formula & space group & case & theory & result \\
\hline
TaWS3Se & P1, #1 & phosphorus substituting for selenium (next to 2 Ta and 1 W), on 1 of 4 sublattice sites & rVV10 & average DOS within approximately ±0.4 eV of the Fermi level 0.507 states/eV per atom \\
LaScAl2 & Fm-3m, #225 & neutral scandium on the lanthanum site, 64-atom supercell & r²SCAN+SOC & average DOS within approximately ±0.4 eV of the Fermi level 0.470 states/eV per atom \\
MnNiN2 & I-42d, #122 & zinc substituting for nickel, on 1 of 8 sublattice sites & LDA & average DOS within approximately ±0.4 eV of the Fermi level 0.691 states/eV per atom \\
Hf3MnN & Cmcm, #63 & - & r²SCAN & average DOS within approximately ±0.4 eV of the Fermi level 0.799 states/eV per atom; isotropic shear modulus μ (Hill approximation) 74.78 GPa; Young's modulus (Voigt–Reuss–Hill average) 197.7 GPa; Poisson's ratio (Voigt–Reuss–Hill average) 0.322; isotropic aggregate VP 4.689 km s⁻¹; transverse elastic wave velocity in the polycrystal 2.405 km s⁻¹ \\
Na2TiAlTe4 & P-3m1 & 1 + 1 superlattice & LDA & average DOS within approximately ±0.4 eV of the Fermi level 0.434 states/eV per atom; spin polarisation in the vicinity of the Fermi level 43.42 %; maximum site-projected spin moment 0.711 μB \\
BaScO3 & Pm-3m, #221 & - & r²SCAN & average DOS within approximately ±0.4 eV of the Fermi level 1.009 states/eV per atom \\
V2HfTa2C5 & R3m, #160 & neutral vacancy on the hafnium sublattice, 40-atom supercell & PBEsol & average DOS within approximately ±0.4 eV of the Fermi level 0.338 states/eV per atom \\
Ta5B2Si & Fmmm, #69 & - & HSE03 & average DOS within approximately ±0.4 eV of the Fermi level 0.268 states/eV per atom \\